With r2SCAN with HSE06 band edges, we obtain for Sr vacancy in Sr2Hf3O8 in C2/m (in the growth that favours it most) a formation energy (E_F = E_g/2) of 1.52 eV.